crystal; space group; functional; remark; total moment μ_tot [μB per formula unit]
Tl₂HgO₂ (thallium mercury oxide); C2/m; r²SCANh; -; 0.00
MgHgSb₂ (magnesium mercury antimonide); P2₁/c; r²SCAN+rVV10; -; 0.00
sodium tetrafluoroaluminate; P2₁/c; DFT-r2SCAN; -; 0.00
La₂CCl; R3̄m; DFT-r2SCAN; -; 0.00
RbSbTeO6; P312; DFT-r2SCAN; -; 0.00
Co₃Pd₂O₇ (cobalt palladium oxide); P3; DFT-r2SCAN; -; 1.07
ScCo₅P₂ (scandium cobalt phosphide); Immm; DFT-r2SCAN; -; 0.00
Pb₂MnSiO₆; C2/c; r²SCAN+U; -; 0.00
NbCo₄Ge₃ (niobium cobalt germanide); I4/mmm; rMS-RPBEl; another spin order may be lower; 2.88
Rb₄FeGe₂O₇; P1̄; PBE+U; another spin order may be lower; 4.00
CdZn2Sb3; Pnnm; DFT-r2SCAN; -; 0.00
Mn-In-Al compound Mn₅In₂Al; I4/mmm; vdW-DF-cx; another spin order may be lower; 9.76